Simulation summary

NbHfF6 (space group No. 225) / PBEsol / unit cell volume (Z = 4): 560.4 Å³
NbTa3C4 (space group No. 47) / PBE / unit cell volume (8 atoms): 89.91 Å³ / volume per atom: 11.24 Å³
MoMnCo2B2 (space group P21/m) / r2SCAN / unit cell volume: 117.0 Å³ / number of atoms in the cell: 12 / volume per atom: 9.750 Å³
C5H4N2O2 (space group No. 11) / PET-OMAD-S+D3(BJ) (machine-learned potential) / unit cell volume: 244.4 Å³ / number of formula units Z: 2
TaNb2W4Cr (space group R-3m) / GAM / unit cell volume (hexagonal axes): 387.7 Å³ / number of atoms in the cell: 24
Al2Mo (space group No. 139) / PET-MAD-S 1.6 (machine-learned potential) / unit cell volume (Z = 2): 90.40 Å³
AlNi2Mn3 (space group No. 65) / r2SCAN / unit cell volume (12 atoms): 157.3 Å³ / volume per atom: 13.11 Å³
MnCo2Sb (space group No. 63) / r2SCAN / unit cell volume: 246.9 Å³ / number of formula units Z: 4